Simulation summary

Crystal	Symmetry	Method	Result
Ge3S3SeTe2	P31m	r²SCAN+D3(BJ)-ATM	unit cell volume (9 atoms) 211.1 Å³
Cu4 Si4 Y1 Zr2	#71	r2SCAN	unit cell volume 339.9 Å³; number of formula units Z 2
quadruple perovskite YCu3Fe4O12	Im-3	r2SCAN	unit cell volume (Z = 2) 386.0 Å³
Ba1 Be2 P2	#139	mBEEF	unit cell volume (10 atoms) 180.4 Å³
Ba1 Ca1 La4 Mg6	#139	r2SCAN	unit cell volume 795.4 Å³; number of formula units Z 2
Hf5 Pd1	#65	optPBE-vdW	unit cell volume 251.3 Å³; number of atoms in the cell 12; volume per atom 20.94 Å³
Pd1 Pt1	#65	PBEsol	unit cell volume 178.7 Å³; number of atoms in the cell 12
C9H27Si3Sn	#155	r²SCAN+rVV10	unit cell volume (hexagonal axes) 2743 Å³; number of atoms in the cell 240